Simulation summary

Calculations on Ca6Mg2CuAg3 in I4mm with PET-OMat-S (machine-learned potential) yield a cell volume per atom of 27.1 A^3/atom.
With r²SCAN, we obtain for Y$_3$Rh$_4$Zn in R$\bar{3}$m (remark: metallic, and in good metals electrons carry most of the heat) a Pugh's ratio B/G of 3.19, a longitudinal sound velocity v$_L$ of 4.57 km s⁻¹, a sound velocity v$_T$ (shear mode) of 2.15 km s⁻¹, an average acoustic velocity of 2.42 km s⁻¹, a Debye characteristic temperature of 274 K and a κ$_{min}$ of 0.71 W m⁻¹ K⁻¹.
Calculations on Cu3In in I4/mmm with r2SCAN+rVV10 yield a heat of formation of 0.01 eV per atom.
With r2SCAN+rVV10, we obtain for amorphous ZnGeWAlO$_x$ (Zn:Ge:W:Al = 50:28:17:5) (remark: a learned potential made the glass) an isochoric specific heat capacity from harmonic phonons at 100 K of 0.206 J g⁻¹ K⁻¹, an isochoric specific heat capacity from harmonic phonons at 150 K of 0.290 J g⁻¹ K⁻¹, an isochoric specific heat capacity from harmonic phonons at 200 K of 0.354 J g⁻¹ K⁻¹, an isochoric specific heat capacity from harmonic phonons at 250 K of 0.402 J g⁻¹ K⁻¹, an isochoric specific heat capacity from harmonic phonons at 300 K of 0.439 J g⁻¹ K⁻¹ and an isochoric specific heat capacity from harmonic phonons at 400 K of 0.489 J g⁻¹ K⁻¹.
With r2SCAN+rVV10 shifted to the HSE06 gap, we obtain for C$_4$H$_4$N$_2$O$_3$ in P2$_1$/c a lowest photon energy with direct absorption coefficient α$_{dir}$ ≥ 1 μm⁻¹ of 5.49 eV, a theoretical energy difference ΔE (absorption onset minus band gap) of 0.06 eV, a lowest photon energy with direct absorption coefficient α$_{dir}$ ≥ 10 μm⁻¹ of 6.35 eV, a linear absorption coefficient (direct transitions, 589 nm) of 0.00 per μm and an ideal solar cell efficiency for a 0.5 μm thick absorber with direct absorption only of 0.0 %.
Calculations on cubic cadmium peroxide in Pa$\bar{3}$ with HSE06+BSE yield a ground-state direct-exciton binding energy of 0.732 eV and a lowest dipole-allowed exciton energy of 2.599 eV.
Calculations on ecandrewsite (zinc metatitanate) (+0.5% uniaxial strain along [0001]) with HSE yield a cell volume per atom of 10.4 A^3/atom.
With r²SCAN, we obtain for Sn-119 Moessbauer spectrometry of Ti$_6$SnBi in Amm2 a Sn IS vs. CaSnO$_3$ or SnO$_2$ of 1.50 mm/s, a QS(Sn) of -0.28 mm/s, a principal EFG component V$_{zz}$ at the Sn site of 3.18 ×10²¹ V/m² and a η$_Q$(Sn) of 0.65.
With r²SCAN, we obtain for a neutral Au vacancy in ordered Hf$_{0.5}$Zr$_{0.5}$Au in P4mm (site 1a at 0 0 0.53, Au-rich) a defect formation energy of 1.96 eV.
With r²SCAN, we obtain for V$_2$WCr in Fm$\bar{3}$m a heat of formation of 0.02 eV per atom.
Calculations on Cu$_2$InAlTe$_2$Se$_2$ in P1 with HISS yield a cell volume per atom of 25.8 A^3/atom.
With HSE, we obtain for the C-Na pair (C$_{Si}$–Na$_{i}$) in silicon (remark: the host may rearrange around C_Si–Na_i(-1)) a binding energy of the complex (positive means attraction) for (C$_{Si}$–Na$_{i}$)′ from C$_{Si}^{×}$ + Na$_{i}^{•}$ + 2 e⁻ of 0.11 eV.